Simulation summary

We ran r²SCAN, harmonic on NiIr3 (space group Pm-3m) (element: Ni) and found that its r2SCAN ratio of the top to the bottom of the first phonon gap (1 if gapless) is 1, its zero-point vibrational energy (ZPVE) from the r2SCAN meta-GGA is 28.2 meV per atom, its phonon entropy at 298 K calculated with r2SCAN is 138.4 J/(mol K), its average vibrational frequency of Ni (r2SCAN) is 200 cm⁻¹, its mean force constant of Ni (r2SCAN) is 141 N/m and its 1D u_rms(Ni) at 0 K (r2SCAN) is 0.0386 Å.
When Zr₃Sn (space group #221) is calculated with r²SCAN, harmonic, the r2SCAN ratio of the top to the bottom of the first phonon gap (1 if gapless) is 1, the zero-point vibrational energy (ZPVE) from the r2SCAN meta-GGA is 24.0 meV per atom and the phonon entropy at 298 K calculated with r2SCAN is 155.2 J/(mol K).
When Ti₄Ge₃ (space group #220) is calculated with r²SCAN, harmonic, the r2SCAN ratio of the top to the bottom of the first phonon gap (1 if gapless) is 1.11, the zero-point vibrational energy (ZPVE) from the r2SCAN meta-GGA is 37.9 meV per atom and the phonon entropy at 298 K calculated with r2SCAN is 196.7 J/(mol K).
We ran r²SCAN, harmonic on Sc₂MgSi₂ (space group #127) and found that its r2SCAN ratio of the top to the bottom of the first phonon gap (1 if gapless) is 1.3, its zero-point vibrational energy (ZPVE) from the r2SCAN meta-GGA is 44.7 meV per atom and its phonon entropy at 298 K calculated with r2SCAN is 121.0 J/(mol K).